DFT results

According to r2SCAN meta-GGA, ScHSe (P6̄m2) has an energy above hull (E_hull) of 0.0 meV per atom, an atomization energy per atom of 4.38 eV per atom and a volumetric mass density of 4.98 g/cm3. At the r2SCAN meta-GGA level, Ca3SiO5 (P63mc) shows an energy above hull (E_hull) of 28 meV per atom, an atomization energy per atom of 6.07 eV per atom and a volumetric mass density of 3.10 g/cm3. In the lab, Ca3SiO5 (hatrurite, R3m) shows a density of 3.02 g/cm³ (X-ray density). According to r2SCAN+U, Ba₂UNpO₆ (C2/m) has an energy above hull (E_hull) of 0.0 meV per atom and a volumetric mass density of 8.15 g/cm3. At the r2SCAN+rVV10 level, K₂MgSiSe₄ (I4̄2m) shows an energy above hull (E_hull) of 0.0 meV per atom, an atomization energy per atom of 3.63 eV per atom and a volumetric mass density of 3.57 g/cm3. At the r2SCAN+rVV10 level, CsPbI₂Cl (P4/mmm) shows an energy above hull (E_hull) of 56 meV per atom, an atomization energy per atom of 2.97 eV per atom, a volumetric mass density of 4.69 g/cm3 and a formation energy per atom including spin-orbit coupling of -1.298 eV per atom. At the r2SCAN+rVV10 level, CeAg2CuCl8 (P-1) shows an energy above hull (E_hull) of 42 meV per atom, an atomization energy per atom of 3.46 eV per atom and a volumetric mass density of 4.05 g/cm3. At the r2SCAN+U+rVV10 level, KTlFe₂Cl₈ (C2/m) shows an energy above hull (E_hull) of 30 meV per atom, a volumetric mass density of 2.94 g/cm3 and a formation energy per atom including spin-orbit coupling of -1.256 eV per atom. According to r2SCAN+rVV10, AsI3 (R-3) has an energy above hull (E_hull) of 0.0 meV per atom, an atomization energy per atom of 2.05 eV per atom, a volumetric mass density of 5.01 g/cm3 and a formation energy per atom including spin-orbit coupling of -0.191 eV per atom. When it is measured, the cohesive energy is 1.76 eV per atom (heats of formation), the density is 4.69 g/cm³ (298 K) and the formation enthalpy is -58 kJ/mol (298 K). According to r2SCAN+U, Li4ScUO6 (C2) has an energy above hull (E_hull) of 48 meV per atom and a volumetric mass density of 5.28 g/cm3. At the r2SCAN meta-GGA level, Sr₃Sm₂UN₆ (C2/m) (remark: 4f levels left out) shows an energy above hull (E_hull) of 0.0 meV per atom and a volumetric mass density of 7.31 g/cm3. At the r2SCAN+rVV10 level, LiCa₂NpSe₄ (P2/m) shows an energy above hull (E_hull) of 25 meV per atom, an atomization energy per atom of 4.71 eV per atom, a volumetric mass density of 5.27 g/cm3 and a formation energy per atom including spin-orbit coupling of -1.966 eV per atom. According to r2SCAN meta-GGA, Zn₂PdO₄ (P4₁22) has an energy above hull (E_hull) of 0.0 meV per atom, an atomization energy per atom of 3.81 eV per atom and a volumetric mass density of 6.53 g/cm3. At the r2SCAN meta-GGA level, CsNdF₄ (P4/mmm) (remark: 4f levels left out) shows an energy above hull (E_hull) of 32 meV per atom and a volumetric mass density of 5.17 g/cm3. According to r2SCAN meta-GGA, FeGeSe (P2₁/c) has an energy above hull (E_hull) of 215 meV per atom, an atomization energy per atom of 3.75 eV per atom and a volumetric mass density of 7.44 g/cm3. According to r2SCAN+rVV10, RbHgPdBr₅ (C2/c) has an energy above hull (E_hull) of 73 meV per atom, an atomization energy per atom of 2.49 eV per atom, a volumetric mass density of 5.06 g/cm3 and a formation energy per atom including spin-orbit coupling of -0.809 eV per atom. According to r2SCAN+rVV10, Au₃InTiTe₄ (P4̄3m) has an energy above hull (E_hull) of 205 meV per atom, an atomization energy per atom of 3.42 eV per atom, a volumetric mass density of 7.54 g/cm3 and a formation energy per atom including spin-orbit coupling of -0.184 eV per atom. At the r2SCAN+rVV10 level, In2AlSbSe6 (C2/c) shows an energy above hull (E_hull) of 85 meV per atom, an atomization energy per atom of 3.39 eV per atom, a volumetric mass density of 4.71 g/cm3 and a formation energy per atom including spin-orbit coupling of -0.581 eV per atom. According to r2SCAN+U, KFe3(HAsO4)2(AsO4)2 (C2/c) has an energy above hull (E_hull) of 0.0 meV per atom and a volumetric mass density of 3.72 g/cm3. According to r2SCAN+rVV10, Cs₄ErY₃Se₈ (R3̄m) has an energy above hull (E_hull) of 0.0 meV per atom and a volumetric mass density of 5.22 g/cm3. According to r2SCAN+rVV10, C₁₄H₁₂N₂O₄ (P1̄) has an energy above hull (E_hull) of 181 meV per atom, an atomization energy per atom of 5.20 eV per atom and a volumetric mass density of 1.55 g/cm3. According to r2SCAN+U, NiMnTi₂O₆ (R3) has an energy above hull (E_hull) of 4 meV per atom and a volumetric mass density of 4.83 g/cm3. At the r2SCAN+U level, GdCrTeO₆ (P3̄1c) shows an energy above hull (E_hull) of 0.0 meV per atom, a volumetric mass density of 6.35 g/cm3 and a formation energy per atom including spin-orbit coupling of -2.369 eV per atom. According to r2SCAN meta-GGA, NaPrTiO₄ (P4/nmm) (remark: 4f levels left out) has an energy above hull (E_hull) of 0.0 meV per atom and a volumetric mass density of 5.02 g/cm3. According to r2SCAN+U, pyrochlore Y₂V₂O₇ has an energy above hull (E_hull) of 40 meV per atom and a volumetric mass density of 5.20 g/cm3. At the r2SCAN+U level, MgMnP₂O₇ (P2₁/c) shows an energy above hull (E_hull) of 5 meV per atom and a volumetric mass density of 3.35 g/cm3. At the r2SCAN meta-GGA level, KTaF₆ (P4₂/mcm) shows an energy above hull (E_hull) of 0.0 meV per atom, an atomization energy per atom of 5.27 eV per atom, a volumetric mass density of 4.14 g/cm3 and a formation energy per atom including spin-orbit coupling of -3.511 eV per atom. At the r2SCAN meta-GGA level, Zr₂Ru₃Bi₂ (R3m) shows an energy above hull (E_hull) of 31 meV per atom, an atomization energy per atom of 5.36 eV per atom, a volumetric mass density of 11.1 g/cm3 and a formation energy per atom including spin-orbit coupling of -0.329 eV per atom. At the r2SCAN+U level, BiCuO(AsO₄) (P1̄) shows an energy above hull (E_hull) of 22 meV per atom, a volumetric mass density of 6.48 g/cm3 and a formation energy per atom including spin-orbit coupling of -1.270 eV per atom. According to r2SCAN meta-GGA, GaIrS (Pmn2₁) has an energy above hull (E_hull) of 64 meV per atom, an atomization energy per atom of 4.81 eV per atom, a volumetric mass density of 9.99 g/cm3 and a formation energy per atom including spin-orbit coupling of -0.497 eV per atom. At the r2SCAN meta-GGA level, InF₃ (R3̄c) shows an energy above hull (E_hull) of 0.0 meV per atom, an atomization energy per atom of 4.06 eV per atom and a volumetric mass density of 4.83 g/cm3. Measurements on it find a cohesive energy of 4.31 eV per atom (heats of formation) and a density of 4.39 g/cm³ (hexagonal, 298 K). According to r2SCAN+rVV10, K2NaAgSe2 (Ibam) has an energy above hull (E_hull) of 10 meV per atom, an atomization energy per atom of 2.97 eV per atom and a volumetric mass density of 3.82 g/cm3. According to r2SCAN+rVV10, NaLuPo2 (R-3m) has an energy above hull (E_hull) of 0.0 meV per atom, an atomization energy per atom of 3.85 eV per atom, a volumetric mass density of 7.91 g/cm3 and a formation energy per atom including spin-orbit coupling of -1.087 eV per atom.